- CoIrRuW (#47): DFT-PBEsol formation energy -0.16 eV per atom
- K6(SeO5)(SeO4) (P41212): DFT (r2SCAN) distance between the nearest selenium and oxygen atoms 1.65 Å, distance between the nearest potassium and oxygen atoms 2.62 Å
- Ga3Cu2Ti3 (#189): hybrid DFT (HSE06) calculated Eg 0.00 eV
- RuTi3CN3 (#160): DFT-PBEsol minimum optical phonon frequency ω_min at the Γ point (imaginary modes negative) 65.71 1/cm
- FeBaF4 (#36): DFT (r2SCAN) E_coh 4.99 eV per atom
- IrRh5Zr2 (#55): DFT (r2SCAN) worst-axis ρ0λ 10.8 ×10⁻¹⁶ Ω m²
- YLa3O4F4 (#107): DFT (r2SCAN) average volume per atom 15.4 Å3/atom
- Ir4HfY2Si3 (#115): DFT (r2SCAN) B0 182 GPa
- Co4CaSrC4 (#97): r2SCAN+rVV10 average volume per atom 14.9 Å3/atom
- Pb3Mn5V2O16 (P-3m1): r2SCAN+U hull distance 0.0 meV/atom, density 6.43 g/cm³, E_form (SOC) -1.962 eV per atom
- MgY2S3 (#164): DFT (r2SCAN) distance between the nearest magnesium and sulfur atoms 2.64 Å, distance between the nearest yttrium and sulfur atoms 2.68 Å
- ZnCu3Zr (#11): DFT (r2SCAN) worst-axis ρ0λ 25.6 ×10⁻¹⁶ Ω m²
- amorphous Sb46Ge13Se41: r2SCAN+rVV10 (remark: a learned potential made the glass; this method failed its lab check; its conductivities tend to be low) AF thermal conductivity at 100 K 0.140 W m⁻¹ K⁻¹, AF thermal conductivity at 150 K 0.147 W m⁻¹ K⁻¹, AF thermal conductivity at 200 K 0.150 W m⁻¹ K⁻¹, AF thermal conductivity at 250 K 0.151 W m⁻¹ K⁻¹, AF thermal conductivity at 400 K 0.152 W m⁻¹ K⁻¹, AF thermal conductivity at 500 K 0.153 W m⁻¹ K⁻¹
- Co4TaSc3 (#123), platinum on the cobalt site (8-fold site), 1 in every 16 substituted: DFT-PBEsol spin polarisation in the vicinity of the Fermi level 5.94 %
- SnSrAs (#129): r2SCAN+rVV10 N(EF) including spin-orbit coupling 0.29 per eV per atom
- PtHfSSe3 (#156), (0001) in-plane biaxial strain of +3%: rVV10 calculated min. direct gap 0.657 eV
- Gd2Si2O7 (#12): MACE-MPA-0 (machine-learned potential) (remark: without LO-TO splitting) highest Γ-point phonon frequency 1020 1/cm
- V2Co2BaO8 (#142): r2SCAN+U energy offset ΔE to the next same-spin valence band 0.00 eV
- NbCrO4 (#109): DFT (r2SCAN) tensile strain at maximum stress 16 %, ideal tensile strength along the c axis 26.4 GPa
- Al6Ge5 (R-3c), holes: HSE06 + SOC max. power factor/τ (Seebeck magnitude ≥ 100 μV/K, T = 300 K) 5.1 ×10¹⁰ W/(m K² s)
- CoIrRu (#25): TPSS D(E) averaged from about 0.2 eV below to about 0.2 eV above EF 1.242 states/eV per atom, spin polarisation in the vicinity of the Fermi level 0.72 %, maximum local spin moment 1.070 Bohr magnetons
- CdBa2AsP (#36): r2SCAN+rVV10 electron effective mass for density of states calculations 0.21 m₀, effective density of states in the conduction band at room temperature 2.5e+18 cm^-3, energy distance from the lowest conduction band to the next 0.64 eV, valence-band hole effective mass 0.50 m₀, hole density-of-states effective mass 0.58 m₀, valence band effective density of states Nv at room temperature 1.1e+19 cm^-3
- PuCs2Br2Cl4 (#139): r2SCAN+rVV10 hull distance 28 meV/atom, cohesive energy 3.67 eV per atom, density 4.48 g/cm³, E_form (SOC) -2.186 eV per atom
- zinc-blende CdTe (F-43m), In on Cd's site next to interstitial H: hybrid DFT (HSE06) metastable trap level Et − Ev (2+/+) 1.06 eV, metastable trap depth Ec − Et (2+/+) 0.45 eV, metastable trap level Et − Ev (+/0) 0.46 eV, metastable trap depth Ec − Et (+/0) 1.05 eV